Calculated properties

Within r²SCAN, TaVGeC in #186 is found to have an absorptive part of the interband relative permittivity at 0.5 eV of 38, an absorptive part of the interband relative permittivity at 0.75 eV of 47, an absorptive part of the interband relative permittivity at 1 eV of 49, an absorptive part of the interband relative permittivity at 1.25 eV of 49, an absorptive part of the interband relative permittivity at 1.5 eV of 26 and an absorptive part of the interband relative permittivity at 2 eV of 14.

Within r²SCAN, Ca2AgSn in #123 is found to have an absorptive part of the interband relative permittivity at 0.5 eV of 33, an absorptive part of the interband relative permittivity at 0.75 eV of 23, an absorptive part of the interband relative permittivity at 1 eV of 43, an absorptive part of the interband relative permittivity at 1.25 eV of 31, an absorptive part of the interband relative permittivity at 1.5 eV of 19 and an absorptive part of the interband relative permittivity at 2 eV of 10.